Simulation summary

intermetallic LaFe₂Al₈ [Pbam], (100) surface plane, outermost layer Al, subsurface 2 Al | r2SCAN meta-GGA | specific surface energy 1.43 J/m^2
potassium gold hydride (KAuH₂) [Immm] | PET-OMAD-S (machine-learned potential) | lowest zone-center optical phonon frequency (negative if imaginary) -42.79 cm-1
intermetallic Ca₂IrAl₃ [P6₃/mmc] | r2SCAN meta-GGA | average interband contribution to Im(ε) in the 800–2500 nm range 24
intermetallic Ag₅Au₂Ga₂ [C2/m] | r2SCAN meta-GGA | 450 nm reflectance 62 % | 550 nm reflectance 76 % | 633 nm reflectance 79 % | 650 nm reflectance 79 %
potassium copper telluride (K₂Cu₂Te₅) [Cmcm] | r2SCAN+rVV10 | G-modulus 16.9 GPa | tensile modulus 42.3 GPa | transverse contraction ratio 0.25 | mass density 5.37 g cm⁻³ | modulus of hydrostatic compression 27.9 GPa | A^U 0.17
SrCaMgSbAs [Cmc2₁] | r2SCAN+rVV10 | mean force-constant self-term for Sr 63 N/m | mean force-constant self-term for Ca 72 N/m | mean force-constant self-term for Mg 83 N/m | mean force-constant self-term for Sb 92 N/m | mean force-constant self-term for As 93 N/m
AuCu3-type lanthanum tristannide | r2SCAN meta-GGA | TCR at 300 K 0.34 % per K | resistivity ρ at T = 77 K 6.0 micro-ohm cm | electrical resistivity ρ at 300 K of a 8 nm wire oriented along the most favourable of the three axes 39 micro-ohm cm | current-weighted electron mean free path at 300 K 4.0 nm | Drude momentum relaxation time at 300 K 3.5 fs | κe (Wiedemann–Franz, 300 K) 28 W m-1 K-1
bismuth aluminum selenide (BiAl₂Se₄) [P4/nnc] | r2SCAN+rVV10 | root-mean-square displacement of Bi along one axis at 298 K 0.114 Å | root-mean-square displacement of Al along one axis at 298 K 0.109 Å | root-mean-square displacement of Se along one axis at 298 K 0.109 Å
cobalt nickel arsenide (Co₃NiAs₄) [Pm] | r2SCAN meta-GGA | G-modulus 76.5 GPa | tensile modulus 196 GPa | transverse contraction ratio 0.28 | mass density 8.21 g cm⁻³ | modulus of hydrostatic compression 150 GPa | A^U 0.30
La3CoAlS7 [P63], no spin | r2SCAN meta-GGA | cell volume per atom 22.4 Å³ per atom
Fe₃Cr₂V(PO₄)₆ [P1] | r2SCAN+U | ⟨q_Bader⟩(Fe) 2.04 e | ⟨q_Bader⟩(Cr) 2.00 e | ⟨q_Bader⟩(V) 2.07 e | ⟨q_Bader⟩(P) 3.90 e | ⟨q_Bader⟩(O) -1.48 e
Ba4Ti3O10 [Fmm2], (120) surface, ending in half a plane of O over BaO, Ti, half a plane of O, BaO, 2 O, Ti, half a plane of O and BaO, from the bulk band edges | r2SCAN meta-GGA | surface ionization energy 5.25 eV